DFT results

Ni₉IrPt₂ (P4/mmm)
functional: r2SCAN
remark: metallic, and in good metals electrons carry most of the heat
Pugh ratio (K/G): 2.38
longitudinal wave velocity: 5.23 km/s
sound velocity v_T (shear mode): 2.71 km/s
Debye velocity: 3.04 km/s
Debye characteristic temperature: 397 K
minimum lattice thermal conductivity: 1.1 W/m-K

YPd2Au6 (C2/m)
functional: r2SCAN
remark: metallic, and in good metals electrons carry most of the heat
Pugh ratio (K/G): 4.16
longitudinal wave velocity: 3.47 km/s
sound velocity v_T (shear mode): 1.48 km/s
Debye velocity: 1.67 km/s
Debye characteristic temperature: 191 K
minimum lattice thermal conductivity: 0.53 W/m-K

ScMgZrAg (P4mm)
functional: r2SCAN
remark: metallic, and in good metals electrons carry most of the heat
Pugh ratio (K/G): 2.08
longitudinal wave velocity: 4.68 km/s
sound velocity v_T (shear mode): 2.54 km/s
Debye velocity: 2.83 km/s
Debye characteristic temperature: 305 K
minimum lattice thermal conductivity: 0.71 W/m-K

LaNiRhSnP (P4/nmm)
functional: r2SCAN
remark: metallic, and in good metals electrons carry most of the heat
Pugh ratio (K/G): 1.89
longitudinal wave velocity: 5.22 km/s
sound velocity v_T (shear mode): 2.91 km/s
Debye velocity: 3.24 km/s
Debye characteristic temperature: 367 K
minimum lattice thermal conductivity: 0.89 W/m-K

ordered Mg₀.₅Hg₀.₅Se (R3m)
functional: r2SCAN+rVV10
Pugh ratio (K/G): 3.56
longitudinal wave velocity: 3.50 km/s
sound velocity v_T (shear mode): 1.58 km/s
Debye velocity: 1.78 km/s
Debye characteristic temperature: 176 K
minimum lattice thermal conductivity: 0.41 W/m-K

Na₂UO₂(P₂O₇) (Pna2₁)
functional: r2SCAN
Pugh ratio (K/G): 2.32
longitudinal wave velocity: 4.63 km/s
sound velocity v_T (shear mode): 2.42 km/s
Debye velocity: 2.71 km/s
Debye characteristic temperature: 340 K
minimum lattice thermal conductivity: 0.93 W/m-K

Ta2W (C2/m)
functional: r2SCAN
remark: metallic, and in good metals electrons carry most of the heat
Pugh ratio (K/G): 3.30
longitudinal wave velocity: 4.33 km/s
sound velocity v_T (shear mode): 2.01 km/s
Debye velocity: 2.26 km/s
Debye characteristic temperature: 261 K
minimum lattice thermal conductivity: 0.70 W/m-K

BaCaRu₂O₈ (R3̄)
functional: r2SCAN
Pugh ratio (K/G): 2.42
longitudinal wave velocity: 4.04 km/s
sound velocity v_T (shear mode): 2.09 km/s
Debye velocity: 2.33 km/s
Debye characteristic temperature: 279 K
minimum lattice thermal conductivity: 0.74 W/m-K

La2MoTe3O12 (Pnma)
functional: r2SCAN
Pugh ratio (K/G): 2.22
longitudinal wave velocity: 3.97 km/s
sound velocity v_T (shear mode): 2.11 km/s
Debye velocity: 2.35 km/s
Debye characteristic temperature: 276 K
minimum lattice thermal conductivity: 0.71 W/m-K

HoNi₂B₂ (C2/c)
functional: r2SCAN
remark: metallic, and in good metals electrons carry most of the heat
Pugh ratio (K/G): 2.37
longitudinal wave velocity: 5.69 km/s
sound velocity v_T (shear mode): 2.95 km/s
Debye velocity: 3.31 km/s
Debye characteristic temperature: 432 K
minimum lattice thermal conductivity: 1.2 W/m-K

Ba6PtAg2 (P21/c)
functional: r2SCAN
remark: metallic, and in good metals electrons carry most of the heat
Pugh ratio (K/G): 2.46
longitudinal wave velocity: 2.11 km/s
sound velocity v_T (shear mode): 1.08 km/s
Debye velocity: 1.21 km/s
Debye characteristic temperature: 101 K
minimum lattice thermal conductivity: 0.19 W/m-K

YSc₃Zr₂N₆ (C2/m)
functional: r2SCAN
remark: metallic, and in good metals electrons carry most of the heat
Pugh ratio (K/G): 1.34
longitudinal wave velocity: 8.82 km/s
sound velocity v_T (shear mode): 5.39 km/s
Debye velocity: 5.96 km/s
Debye characteristic temperature: 772 K
minimum lattice thermal conductivity: 2.1 W/m-K

ScZr₂Ni₃ (P4/mmm)
functional: r2SCAN
remark: metallic, and in good metals electrons carry most of the heat
Pugh ratio (K/G): 3.32
longitudinal wave velocity: 5.01 km/s
sound velocity v_T (shear mode): 2.32 km/s
Debye velocity: 2.62 km/s
Debye characteristic temperature: 308 K
minimum lattice thermal conductivity: 0.84 W/m-K

Ba₃Zn₂Sn₂ (C2/m)
functional: r2SCAN
remark: metallic, and in good metals electrons carry most of the heat
Pugh ratio (K/G): 2.18
longitudinal wave velocity: 2.97 km/s
sound velocity v_T (shear mode): 1.58 km/s
Debye velocity: 1.77 km/s
Debye characteristic temperature: 161 K
minimum lattice thermal conductivity: 0.32 W/m-K

C14H12O5 (P-1)
functional: r2SCAN+rVV10
Pugh ratio (K/G): 1.88
longitudinal wave velocity: 3.80 km/s
sound velocity v_T (shear mode): 2.12 km/s
Debye velocity: 2.36 km/s
Debye characteristic temperature: 337 K
minimum lattice thermal conductivity: 1.0 W/m-K

BaCO₃ (R3m)
functional: r2SCAN
Pugh ratio (K/G): 2.01
longitudinal wave velocity: 4.21 km/s
sound velocity v_T (shear mode): 2.30 km/s
Debye velocity: 2.57 km/s
Debye characteristic temperature: 310 K
minimum lattice thermal conductivity: 0.81 W/m-K